Q: What does r2SCAN with HSE06 band edges give for Sc on Ag's site in AgScS2 (space group P-3m1) (in the growth that favours it most) (remark: further charges may be stable)?
A: The formation energy E$_{f}$ of the defect with charge +2 for a Fermi level at the top of the valence band is -0.82 eV and the formation energy E$_{f}$ of the defect with charge +1 for a Fermi level at the top of the valence band is 0.73 eV.

Task: estimate the r2SCAN+rVV10 with HSE06 band edges result for a vacant Cd site in Ag$_{2}$CdSiTeSe$_{3}$ (space group Cm, monoclinic) (under the most favorable growth conditions for the defect).
Answer: formation energy E$_{f}$ of the defect with charge +2 for a Fermi level at the top of the valence band 1.74 eV, formation energy E$_{f}$ of the defect with charge 0 for a Fermi level at the top of the valence band 1.19 eV, formation energy E$_{f}$ of the defect with charge -1 for a Fermi level at the top of the valence band 1.46 eV and formation energy E$_{f}$ of the defect with charge -2 for a Fermi level at the top of the valence band 1.80 eV

Q: What does r2SCAN+rVV10 with HSE06 band edges give for a substitutional Er impurity at the Cd site in Cu$_{2}$CdSnTe$_{2}$S$_{2}$ (space group Fmm2, orthorhombic) (under the most favorable growth conditions for the defect)?
A: The formation energy E$_{f}$ of the defect with charge +1 for a Fermi level at the top of the valence band is 1.10 eV, the formation energy E$_{f}$ of the defect with charge 0 for a Fermi level at the top of the valence band is 1.66 eV and the formation energy E$_{f}$ of the defect with charge -1 for a Fermi level at the top of the valence band is 2.62 eV.

Q: What does r2SCAN+rVV10 with HSE06 band edges give for interstitial Y in Y$_{4}$GeTe$_{4}$ (space group C2/m, monoclinic) (under the most favorable growth conditions for the defect) (remark: further charges may be stable; Its formation energy is below zero at every Fermi level, so either the crystal takes up this defect in bulk, or a competing phase that would limit it isn't listed)?
A: The formation energy E$_{f}$ of the defect with charge +3 for a Fermi level at the top of the valence band is -1.09 eV, the formation energy E$_{f}$ of the defect with charge +2 for a Fermi level at the top of the valence band is -0.99 eV, the formation energy E$_{f}$ of the defect with charge +1 for a Fermi level at the top of the valence band is -0.84 eV and the formation energy E$_{f}$ of the defect with charge 0 for a Fermi level at the top of the valence band is -0.68 eV.

Q: What does r2SCAN with HSE06 band edges give for a substitutional Si impurity at the N site in alpha-trigermanium tetranitride (6c site (0.0, 0.68, 0.04), in equilibrium with the host's decomposition products)?
A: The formation energy E$_{f}$ of the defect with charge +1 for a Fermi level at the top of the valence band is 5.03 eV, the formation energy E$_{f}$ of the defect with charge 0 for a Fermi level at the top of the valence band is 7.10 eV and the formation energy E$_{f}$ of the defect with charge -1 for a Fermi level at the top of the valence band is 9.34 eV.

Task: estimate the r2SCAN with HSE06 band edges result for Sr vacancy in SrMg3SiN4 (space group I41/a) (in the growth that favours it most) (remark: further charges may be stable).
Answer: formation energy E$_{f}$ of the defect with charge +2 for a Fermi level at the top of the valence band 4.86 eV, formation energy E$_{f}$ of the defect with charge -1 for a Fermi level at the top of the valence band 4.58 eV and formation energy E$_{f}$ of the defect with charge -2 for a Fermi level at the top of the valence band 5.54 eV

Q: What does r2SCAN with HSE06 band edges give for a substitutional Si impurity at the As site in CdSb-type zinc monoarsenide (under the most favorable growth conditions for the defect)?
A: The formation energy E$_{f}$ of the defect with charge 0 for a Fermi level at the top of the valence band is 1.43 eV and the formation energy E$_{f}$ of the defect with charge -1 for a Fermi level at the top of the valence band is 1.43 eV.

Q: What does r2SCAN with HSE06 band edges give for interstitial H in LaInS3 (space group Pnma) (in the growth that favours it most)?
A: The formation energy E$_{f}$ of the defect with charge +1 for a Fermi level at the top of the valence band is 0.10 eV and the formation energy E$_{f}$ of the defect with charge -1 for a Fermi level at the top of the valence band is 3.36 eV.

Q: What does r2SCAN with HSE06 band edges give for a substitutional vanadium impurity at the La site in lanthanum oxyselenide (space group P$\bar{3}$m1, trigonal) (under the most favorable growth conditions for the defect)?
A: The formation energy E$_{f}$ of the defect with charge 0 for a Fermi level at the top of the valence band is 1.75 eV, the formation energy E$_{f}$ of the defect with charge -1 for a Fermi level at the top of the valence band is 3.95 eV and the formation energy E$_{f}$ of the defect with charge -2 for a Fermi level at the top of the valence band is 6.96 eV.

Q: What does r2SCAN with HSE06 band edges give for a vacant Al site in B1 aluminium nitride (under the most favorable growth conditions for the defect) (remark: further charges may be stable)?
A: The formation energy E$_{f}$ of the defect with charge -2 for a Fermi level at the top of the valence band is 8.32 eV and the formation energy E$_{f}$ of the defect with charge -3 for a Fermi level at the top of the valence band is 9.45 eV.

Q: What does r2SCAN with HSE06 band edges give for a substitutional C impurity at the O site in Tm$_{3}$B$_{5}$O$_{12}$ (space group Pmna, orthorhombic) (4g (0.25, 0.34, 0.25), in the defect's most favourable growth limit) (remark: further charges may be stable)?
A: The formation energy E$_{f}$ of the defect with charge -2 for a Fermi level at the top of the valence band is 12.48 eV.

Q: What does r2SCAN with HSE06 band edges give for a substitutional Zr impurity at the Y site in Y$_{2}$ZnO$_{4}$ (space group C2/m, monoclinic) (Wyckoff 4i, x = 0.11, y = 0, z = 0.45, growth conditions giving the defect its lowest formation energy)?
A: The formation energy E$_{f}$ of the defect with charge +1 for a Fermi level at the top of the valence band is -2.73 eV.

Q: What does r2SCAN+rVV10 with HSE06 band edges give for a vacant Sr site in Sr$_{4}$Se$_{3}$S (space group P4/mmm, tetragonal) (Wyckoff position 1b at (0, 0, 0.5), most favourable chemical potential limit for the defect)?
A: The formation energy E$_{f}$ of the defect with charge +2 for a Fermi level at the top of the valence band is 2.21 eV, the formation energy E$_{f}$ of the defect with charge -1 for a Fermi level at the top of the valence band is 3.32 eV and the formation energy E$_{f}$ of the defect with charge -2 for a Fermi level at the top of the valence band is 4.28 eV.

Q: What does r2SCAN+rVV10 with HSE06 band edges give for a substitutional Sn impurity at the In site in AgInTeS (space group Cc, monoclinic) (under the most favorable growth conditions for the defect)?
A: The formation energy E$_{f}$ of the defect with charge +1 for a Fermi level at the top of the valence band is -0.14 eV, the formation energy E$_{f}$ of the defect with charge 0 for a Fermi level at the top of the valence band is 0.88 eV and the formation energy E$_{f}$ of the defect with charge -1 for a Fermi level at the top of the valence band is 1.98 eV.

Task: estimate the r2SCAN with HSE06 band edges result for a substitutional N impurity at the O site in Cu$_{2}$GaAlO$_{4}$ (space group P$\bar{3}$m1, trigonal) (Wyckoff position 2d (1/3, 2/3, 0.09), most favorable growth conditions for the defect) (remark: further charges may be stable).
Answer: formation energy E$_{f}$ of the defect with charge 0 for a Fermi level at the top of the valence band 3.68 eV and formation energy E$_{f}$ of the defect with charge -1 for a Fermi level at the top of the valence band 4.38 eV

Q: What does r2SCAN with HSE06 band edges give for Dy on Ca's site in two-layer pseudowollastonite (CaSiO3) (space group C2/c) (site 8f at 0.09 0.24 0.5, in the growth that favours it most)?
A: The formation energy E$_{f}$ of the defect with charge +1 for a Fermi level at the top of the valence band is -4.20 eV and the formation energy E$_{f}$ of the defect with charge -1 for a Fermi level at the top of the valence band is 7.20 eV.

Q: What does r2SCAN with HSE06 band edges give for a vacant Co site in clinosafflorite (cobalt diarsenide) (under the most favorable growth conditions for the defect) (remark: further charges may be stable)?
A: The formation energy E$_{f}$ of the defect with charge +1 for a Fermi level at the top of the valence band is 2.72 eV and the formation energy E$_{f}$ of the defect with charge 0 for a Fermi level at the top of the valence band is 2.99 eV.

Q: What does r2SCAN with HSE06 band edges give for a substitutional Li impurity at the Sr site in Sr$_{7}$Zr(BO$_{3}$)$_{6}$ (space group R$\bar{3}$, rhombohedral) (18f site at (0.04, 0.46, 0.32), most favorable growth conditions for the defect) (remark: further charges may be stable)?
A: The formation energy E$_{f}$ of the defect with charge 0 for a Fermi level at the top of the valence band is 1.58 eV and the formation energy E$_{f}$ of the defect with charge -1 for a Fermi level at the top of the valence band is 3.34 eV.

Task: estimate the r2SCAN with HSE06 band edges result for a vacant Sn site in In$_{2}$SnO$_{5}$ (space group Cmcm, orthorhombic) (under the most favorable growth conditions for the defect).
Answer: formation energy E$_{f}$ of the defect with charge -3 for a Fermi level at the top of the valence band 13.94 eV

Task: estimate the r2SCAN+rVV10 with HSE06 band edges result for a substitutional W impurity at the B site in h-boron nitride (space group P6$_{3}$/mmc, hexagonal) (under the most favorable growth conditions for the defect).
Answer: formation energy E$_{f}$ of the defect with charge -3 for a Fermi level at the top of the valence band 21.88 eV

Task: estimate the r2SCAN with HSE06 band edges result for interstitial Mg in MgTe2O5 (space group Pbcn) (in the growth that favours it most) (remark: further charges may be stable).
Answer: formation energy E$_{f}$ of the defect with charge +2 for a Fermi level at the top of the valence band 0.31 eV and formation energy E$_{f}$ of the defect with charge 0 for a Fermi level at the top of the valence band 4.20 eV

Task: estimate the r2SCAN with HSE06 band edges result for Se vacancy in Hf2N2Se (space group P63/mmc) (in the growth that favours it most) (remark: further charges may be stable).
Answer: formation energy E$_{f}$ of the defect with charge +2 for a Fermi level at the top of the valence band -0.55 eV, formation energy E$_{f}$ of the defect with charge +1 for a Fermi level at the top of the valence band 0.53 eV and formation energy E$_{f}$ of the defect with charge 0 for a Fermi level at the top of the valence band 1.97 eV

Task: estimate the r2SCAN+rVV10 with HSE06 band edges result for a vacant Te site in tellurobismuthite (dibismuth tritelluride) (Wyckoff position 6c at (0, 0, 0.21), growth conditions giving the defect its lowest formation energy) (remark: further charges may be stable).
Answer: formation energy E$_{f}$ of the defect with charge +2 for a Fermi level at the top of the valence band 0.31 eV, formation energy E$_{f}$ of the defect with charge +1 for a Fermi level at the top of the valence band 0.85 eV and formation energy E$_{f}$ of the defect with charge 0 for a Fermi level at the top of the valence band 1.21 eV

Task: estimate the r2SCAN with HSE06 band edges result for Mo on Nd's site in NdMoO4Br (space group P-1) (site 2i at 0.1 0.36 0.23, in the growth that favours it most) (remark: further charges may be stable).
Answer: formation energy E$_{f}$ of the defect with charge +1 for a Fermi level at the top of the valence band 1.34 eV, formation energy E$_{f}$ of the defect with charge 0 for a Fermi level at the top of the valence band 2.51 eV and formation energy E$_{f}$ of the defect with charge -1 for a Fermi level at the top of the valence band 5.18 eV

Q: What does r2SCAN with HSE06 band edges give for a substitutional Pm impurity at the Na site in KNa$_{2}$BO$_{3}$ (space group Pmmn, orthorhombic) (under the most favorable growth conditions for the defect) (remark: further charges may be stable)?
A: The formation energy E$_{f}$ of the defect with charge +2 for a Fermi level at the top of the valence band is -3.88 eV, the formation energy E$_{f}$ of the defect with charge +1 for a Fermi level at the top of the valence band is -0.40 eV and the formation energy E$_{f}$ of the defect with charge 0 for a Fermi level at the top of the valence band is 3.99 eV.

Task: estimate the r2SCAN with HSE06 band edges result for a substitutional P impurity at the Si site in Li$_{5}$La$_{5}$Si$_{4}$N$_{12}$ (space group P$\bar{4}$b2, tetragonal) (under the most favorable growth conditions for the defect).
Answer: formation energy E$_{f}$ of the defect with charge +1 for a Fermi level at the top of the valence band -2.29 eV, formation energy E$_{f}$ of the defect with charge 0 for a Fermi level at the top of the valence band 1.19 eV and formation energy E$_{f}$ of the defect with charge -1 for a Fermi level at the top of the valence band 5.13 eV

Task: estimate the r2SCAN with HSE06 band edges result for interstitial H in SrBiO3 (space group C2/c) (in equilibrium with the phases into which the crystal would decompose) (remark: further charges may be stable).
Answer: formation energy E$_{f}$ of the defect with charge +1 for a Fermi level at the top of the valence band -0.03 eV and formation energy E$_{f}$ of the defect with charge -1 for a Fermi level at the top of the valence band 2.14 eV

Task: estimate the r2SCAN with HSE06 band edges result for a substitutional C impurity at the O site in dibismuth trimolybdenum dodecaoxide (space group P2$_{1}$/c, monoclinic) (at (0.38, 0.21, 0.43), Wyckoff 4e, for the growth condition that minimizes the defect's E$_{f}$).
Answer: formation energy E$_{f}$ of the defect with charge +4 for a Fermi level at the top of the valence band -3.67 eV, formation energy E$_{f}$ of the defect with charge +1 for a Fermi level at the top of the valence band 3.70 eV, formation energy E$_{f}$ of the defect with charge 0 for a Fermi level at the top of the valence band 6.19 eV, formation energy E$_{f}$ of the defect with charge -1 for a Fermi level at the top of the valence band 8.96 eV and formation energy E$_{f}$ of the defect with charge -2 for a Fermi level at the top of the valence band 11.29 eV

Task: estimate the r2SCAN with HSE06 band edges result for a substitutional N impurity at the O site in BaBi$_{2}$B$_{4}$O$_{10}$ (space group P2$_{1}$/c, monoclinic) (at (0.13, 0.66, 0.4), Wyckoff 4e, for the growth condition that minimizes the defect's E$_{f}$) (remark: further charges may be stable).
Answer: formation energy E$_{f}$ of the defect with charge 0 for a Fermi level at the top of the valence band 3.45 eV and formation energy E$_{f}$ of the defect with charge -1 for a Fermi level at the top of the valence band 5.27 eV

Task: estimate the r2SCAN with HSE06 band edges result for Li on Mg's site in Mg2VN3 (space group Cmc21) (in the growth that favours it most) (remark: further charges may be stable).
Answer: formation energy E$_{f}$ of the defect with charge 0 for a Fermi level at the top of the valence band 2.53 eV and formation energy E$_{f}$ of the defect with charge -1 for a Fermi level at the top of the valence band 2.97 eV

Task: estimate the r2SCAN with HSE06 band edges result for S on N's site in Mg3BN3 (space group P63/mmc) (site 2c at 1/3 2/3 0.25, in the growth that favours it most) (remark: further charges may be stable).
Answer: formation energy E$_{f}$ of the defect with charge +1 for a Fermi level at the top of the valence band -0.77 eV and formation energy E$_{f}$ of the defect with charge -1 for a Fermi level at the top of the valence band 4.92 eV

Task: estimate the r2SCAN with HSE06 band edges result for a substitutional Fe impurity at the Ga site in GaAl$_{3}$N$_{4}$ (space group Pm, monoclinic) (under the most favorable growth conditions for the defect).
Answer: formation energy E$_{f}$ of the defect with charge +3 for a Fermi level at the top of the valence band 0.21 eV, formation energy E$_{f}$ of the defect with charge +2 for a Fermi level at the top of the valence band 0.10 eV, formation energy E$_{f}$ of the defect with charge +1 for a Fermi level at the top of the valence band 0.42 eV, formation energy E$_{f}$ of the defect with charge 0 for a Fermi level at the top of the valence band 1.39 eV, formation energy E$_{f}$ of the defect with charge -1 for a Fermi level at the top of the valence band 5.04 eV and formation energy E$_{f}$ of the defect with charge -2 for a Fermi level at the top of the valence band 10.56 eV